Calculated properties

| formula | symmetry | theory | result |
|---|---|---|---|
| RhPt9Ga2 | P4/mmm | r2SCAN | magnetization M 0.00 Bohr magnetons per atom |
| intermetallic Zr$_{3}$Ru | #71 | r2SCAN | bulk modulus B 119 GPa |
| Na$_{2}$Pd$_{3}$O$_{4}$ (sodium palladium oxide) | #71 | PBEsol | lowest optical phonon frequency at Γ (imaginary shown as negative) 75.86 cm⁻¹ |
| K$_{3}$CmV$_{2}$O$_{8}$ | #11 | r2SCAN | K 3p orbital occupancy per atom 6.0; centre of gravity of the occupied K 3p states with respect to the top of the valence band -11.99 eV; Cm 6d electron count per atom (filled states) 1.1; occupied Cm 6d band center relative to the VBM -3.06 eV; Cm 5f electron count per atom (filled states) 7.1; occupied Cm 5f band center relative to the VBM -0.62 eV |